Sn₃Sc₇N₂ (I4/mmm) / DFT (r2SCAN) / ρλ along the worst axis: 70.5 ×10⁻¹⁶ Ω m²
Bi₂EuO₄Br (P4/mmm), at a temperature of 600 K / DFT (r2SCAN) / third-order anharmonic force in classically sampled thermal configurations as a percent of the harmonic force: 22 / four-phonon scattering as a percentage of all scattering of heat-carrying phonons: 18 / percentage contribution of tunneling to thermal conductivity: 9
olivine MnPO₄ / r2SCAN+U / percent expansion of the a axis for 1% volume expansion: 0.32 / percentage b-axis strain at 1% volumetric strain: 0.28 / percent change in lattice parameter c per 1% change in volume: 0.41
AlTiNa₂Te₄ (P3̄m1), (1,1) superlattice / PBEsol+DMFT / maximum long-time d-shell magnetic moment in the paramagnetic phase: 0.674 μ_B / highest instantaneous on-site magnetic moment of the d electrons: 1.668 μ_B / quasiparticle mass renormalization: 1.681
YF₃(010) on a SrBiO₃(101̄) substrate / r2SCAN+rVV10 with HSE06 band edges / Ev(YF₃) - Ev(SrBiO₃): -4.38 eV / Ec(YF₃) - Ec(SrBiO₃): 4.85 eV
MgH₄C₄O₆ (C2/c), holes / r2SCAN+SOC (remark: The holes are so heavy that they may hop rather than move in bands, which the calculation assumes) / thermoelectric power at 300 K and a carrier density of 1e+18 cm⁻³: 741 μV K⁻¹ / thermoelectric power at 300 K and a carrier density of 1e+19 cm⁻³: 543 μV K⁻¹ / thermoelectric power at 300 K and a carrier density of 1e+20 cm⁻³: 344 μV K⁻¹ / thermoelectric power at 300 K and a carrier density of 1e+21 cm⁻³: 143 μV K⁻¹
Mn₂YBaO₅ (P4/nmm) / hybrid DFT (HSE06) / mh* (DOS): 2.5 m₀ / NV (300 K): 1e+20 per cm³
ZnPtLa (P6̄2m) / DFT (r2SCAN) / Vzz at the La nucleus: 5.26 ×10²¹ V/m² / quadrupole asymmetry parameter for lanthanum: 0.61 / La quadrupolar coupling magnitude: 26.2 MHz / highest La NQR frequency: 5.40 MHz / Vzz at the Zn nucleus: 3.41 ×10²¹ V/m² / quadrupole asymmetry parameter for zinc: 0.00
Al₂CoFe₂B₂ (Cmmm) / DFT (r2SCAN) / logarithmic volume derivative of the magnetic moment: 1.34 / bulk modulus of elasticity: 195 GPa
SnMg₂GeN₄ (Pc) / DFT (r2SCAN) / magnetization M: 0.0 Bohr magnetons per atom
Ta5W4Cr (P4/mmm) / DFT (r2SCAN) / σ_abs/V for a small spherical nanoparticle in water at λ = 400–700 nm: 13 μm²/μm³ / σ_abs/V for a small spherical nanoparticle in water at λ = 700–1350 nm: 5.0 μm²/μm³
CaIrO3-type MgGeO₃ / DFT (r2SCAN) / lowest ω_opt(Γ) (< 0 if imaginary): 127.9 cm-1 / one-third of the trace of the high-frequency dielectric tensor: 3.648 / long-wavelength index of refraction (isotropic average): 1.910; vs measured: MgGeO3 (phase not stated): refractive index = 1.759 (at 589 nm, greatest principal value)
NiRhYB₂C (I4̄m2) / N12 / DOS near EF (about ±0.2 eV): 0.234 states/eV per atom
PdMnY₂O₆ (P2₁/c) / r2SCAN+U / 4d orbital population per Y atom (occupied states): 1.2 / VBM-referenced center of mass of the occupied Y 4d partial DOS: -4.37 eV / 3d orbital population per Mn atom (occupied states): 4.8 / VBM-referenced center of mass of the occupied Mn 3d partial DOS: -4.89 eV / 4d orbital population per Pd atom (occupied states): 8.4 / VBM-referenced center of mass of the occupied Pd 4d partial DOS: -3.33 eV
Ba2BiCuS5 (Cmc21) / r2SCAN+rVV10 / g(EF): 0.40 per eV per atom
β-ZrF₄ / DFT (r2SCAN) / static k value: 13
V₄Pd₃CaO₁₂ (R3̄) / r2SCAN+U / elastic constant C15: -3.0 GPa
TcCs₃F₇ (P4/mbm) / DFT (r2SCAN) / E above hull: 0.0 meV/atom / cohesive energy: 4.19 eV atom⁻¹ / ρ: 4.59 g/cm3
LiEuVF6 (C2/c) / r2SCAN+U / V/N: 13 A^3/atom
L12-ordered Pt₃Co, Au_{Pt} defect, 1 in every 24 substituted / hybrid DFT (HSE06) (remark: doubtful) / total magnetic moment per cell: 25.75 μ_B
C₂H₅N₃OS (P2₁/c) / r2SCAN+rVV10 / valence-band separation Ev1 − Ev2: 0.00 eV
SnMgAsP (I2₁2₁2₁), self-trapped hole (STH) / r2SCAN+rVV10 (remark: no self-trapped carrier was found) / self-trapping energy EST: 0.00 eV
CdLa2MnO6 (R-3) / rVV10 / formation energy: -2.7 eV atom⁻¹
TiRu(111)/BiF₃(100) interface / r2SCAN+rVV10 with HSE06 band edges (remark: this method failed a lab check: a barrier's change between two metals on one substrate) / EF − Ev at the interface: 3.56 eV